r2SCAN meta-GGA gives TiSn7O16 (space group Immm) a hydrostatic pressure coefficient of the energy gap of 50.5 meV/GPa, a theoretical volume deformation potential of the band gap aV of -10.4 eV and a bulk modulus (K) of 207 GPa. r2SCAN+rVV10 gives ordered BaTe0.5Se0.25S0.25 (space group P2/m) a hydrostatic pressure coefficient of the energy gap of -53.5 meV/GPa, a theoretical volume deformation potential of the band gap aV of 1.99 eV, a theoretical rate of change of the minimum vertical gap with the natural logarithm of volume of 2.00 eV and a bulk modulus (K) of 37.3 GPa. r2SCAN+rVV10 predicts that V2Se9 (space group C2/c) has a hydrostatic pressure coefficient of the energy gap of -123 meV/GPa, a theoretical volume deformation potential of the band gap aV of 2.17 eV, a theoretical rate of change of the minimum vertical gap with the natural logarithm of volume of 1.99 eV, a fractional change in magnetic moment per fractional change in volume of 0.71 and a bulk modulus (K) of 17.7 GPa. r2SCAN+rVV10 predicts that C11H12ClNO4 (space group P-1) has a hydrostatic pressure coefficient of the energy gap of -6.1 meV/GPa, a theoretical volume deformation potential of the band gap aV of 0.09 eV, a theoretical rate of change of the minimum vertical gap with the natural logarithm of volume of 0.20 eV and a bulk modulus (K) of 15.6 GPa. r2SCAN meta-GGA predicts that BaLa2Sc2O7 (space group P4_2/mnm) has a hydrostatic pressure coefficient of the energy gap of 16.6 meV/GPa, a theoretical volume deformation potential of the band gap aV of -2.34 eV, a theoretical rate of change of the minimum vertical gap with the natural logarithm of volume of -1.94 eV and a bulk modulus (K) of 142 GPa. r2SCAN+rVV10 predicts that Cs2HgI2F2 (space group I4/mmm) has a hydrostatic pressure coefficient of the energy gap of -10.6 meV/GPa, a theoretical volume deformation potential of the band gap aV of 0.21 eV, a theoretical rate of change of the minimum vertical gap with the natural logarithm of volume of 1.13 eV and a bulk modulus (K) of 19.8 GPa. r2SCAN+rVV10 predicts that C17H14O3 (space group Cmc21) has a hydrostatic pressure coefficient of the energy gap of -110 meV/GPa, a theoretical volume deformation potential of the band gap aV of 1.31 eV, a theoretical rate of change of the minimum vertical gap with the natural logarithm of volume of 1.05 eV and a bulk modulus (K) of 11.9 GPa. r2SCAN+rVV10 gives Na2H2P2O7·6H2O (space group C2/c) a hydrostatic pressure coefficient of the energy gap of 140 meV/GPa, a theoretical volume deformation potential of the band gap aV of -4.31 eV, a theoretical rate of change of the minimum vertical gap with the natural logarithm of volume of -4.31 eV and a bulk modulus (K) of 30.7 GPa. r2SCAN+rVV10 gives LiReO2F4 (space group P-421m) a hydrostatic pressure coefficient of the energy gap of -6.2 meV/GPa, a theoretical volume deformation potential of the band gap aV of 0.21 eV, a theoretical rate of change of the minimum vertical gap with the natural logarithm of volume of 0.22 eV and a bulk modulus (K) of 32.9 GPa. r2SCAN+U predicts that Ca3NiMnO6 (space group R-3c) has a hydrostatic pressure coefficient of the energy gap of 14.6 meV/GPa, a theoretical volume deformation potential of the band gap aV of -1.94 eV, a theoretical rate of change of the minimum vertical gap with the natural logarithm of volume of -2.14 eV, a fractional change in magnetic moment per fractional change in volume of 0.27 and a bulk modulus (K) of 133 GPa. r2SCAN meta-GGA gives Li2SiF6 (space group P321) a hydrostatic pressure coefficient of the energy gap of 116 meV/GPa, a theoretical volume deformation potential of the band gap aV of -6.10 eV, a theoretical rate of change of the minimum vertical gap with the natural logarithm of volume of -6.10 eV and a bulk modulus (K) of 52.5 GPa. r2SCAN+U gives MgFe2NbO6 (space group P1) a hydrostatic pressure coefficient of the energy gap of -12.6 meV/GPa, a theoretical volume deformation potential of the band gap aV of 2.08 eV, a fractional change in magnetic moment per fractional change in volume of 0.11 and a bulk modulus (K) of 165 GPa. r2SCAN meta-GGA gives La2WO6 (space group C2/c) a hydrostatic pressure coefficient of the energy gap of -18.4 meV/GPa, a theoretical volume deformation potential of the band gap aV of 1.94 eV, a theoretical rate of change of the minimum vertical gap with the natural logarithm of volume of 1.49 eV and a bulk modulus (K) of 106 GPa. r2SCAN+rVV10 gives C14H8CuN6O2 (space group P-1) a hydrostatic pressure coefficient of the energy gap of -66.5 meV/GPa, a theoretical volume deformation potential of the band gap aV of 0.98 eV, a theoretical rate of change of the minimum vertical gap with the natural logarithm of volume of 0.99 eV and a bulk modulus (K) of 14.8 GPa. r2SCAN meta-GGA gives ZnSn(BO3)2 (space group R-3) a hydrostatic pressure coefficient of the energy gap of 47.0 meV/GPa, a theoretical volume deformation potential of the band gap aV of -7.67 eV and a bulk modulus (K) of 163 GPa. r2SCAN+U gives MgMnF4 (space group P21/c) a hydrostatic pressure coefficient of the energy gap of -3.2 meV/GPa, a theoretical volume deformation potential of the band gap aV of 0.31 eV, a theoretical rate of change of the minimum vertical gap with the natural logarithm of volume of 0.27 eV, a fractional change in magnetic moment per fractional change in volume of 0.04 and a bulk modulus (K) of 94.9 GPa.